First-principles data

Calculations on Bi2Sr6O11 (P1) with r²SCAN yield a formation energy relative to the convex hull of 0.0 meV atom⁻¹, a cohesive energy per atom of 4.83 eV/atom, a mass density of 6.00 g/cc and a formation energy per atom including spin-orbit coupling of -2.330 eV/atom.

With r²SCAN+rVV10, we obtain for delta-germanium(IV) sulfide (I4_1/acd) a formation energy relative to the convex hull of 0.0 meV atom⁻¹, a cohesive energy per atom of 3.80 eV/atom and a mass density of 3.16 g/cc. When GeS2 (phase not stated) is measured, the cohesive energy is 3.63 eV per atom (heats of formation) and the density is 2.94 g/cm³ (287 K).

Calculations on NiOHF (R3m) with r²SCAN+U+rVV10 yield a formation energy relative to the convex hull of 17 meV atom⁻¹ and a mass density of 4.08 g/cc.

Calculations on Na2RuO6H6 (P-3) with r²SCAN+rVV10 yield a formation energy relative to the convex hull of 11 meV atom⁻¹, a cohesive energy per atom of 3.95 eV/atom and a mass density of 3.14 g/cc.